According to HSE06+D3, L21 Pd<sub>2</sub>HfGa has a total magnetic moment per formula unit of 0.00 μB.

At the r2SCAN+rVV10 level, La<sub>10</sub>Ru<sub>2</sub>Br<sub>15</sub> (No. 2) shows a total magnetic moment per formula unit of 0.00 μB.

At the r2SCAN+rVV10 level, L21 ScCu<sub>2</sub>In shows a total magnetic moment per formula unit of 0.00 μB.

According to MN15-L, Rb<sub>2</sub>MnCl<sub>4</sub>Br<sub>2</sub> (No. 139) (remark: another spin order may be lower) has a total magnetic moment per formula unit of 3.00 μB.

According to PW91, Ag<sub>2</sub>PtNi (No. 156) (remark: another spin order may be lower) has a total magnetic moment per formula unit of 0.81 μB.

At the r2SCANh level, Zn<sub>2</sub>Si<sub>2</sub>AsP<sub>3</sub> (No. 17) shows a total magnetic moment per formula unit of 0.00 μB.

At the DFT (r2SCAN) level, Y<sub>2</sub>CoPt<sub>4</sub>Ga<sub>3</sub> (No. 115) shows a total magnetic moment per formula unit of 0.00 μB.

According to PBE+D3(BJ), WV<sub>2</sub>MoO<sub>10</sub> (No. 81) (remark: another spin order may be lower) has a total magnetic moment per formula unit of 2.00 μB.

At the DFT (r2SCAN) level, NaTlS<sub>2</sub> (No. 33) shows a total magnetic moment per formula unit of 0.00 μB.

According to optB88-vdW, LaTi<sub>2</sub>Al<sub>20</sub> (No. 227) has a total magnetic moment per formula unit of 0.00 μB.

At the DFT-PBEsol level, CoPSe (Pmn21) shows a total magnetic moment per formula unit of 0.00 μB.

According to DFT (r2SCAN), Pb<sub>4</sub>MnSe<sub>4</sub>Te (No. 82) (remark: another spin order may be lower) has a total magnetic moment per formula unit of 5.0 μB.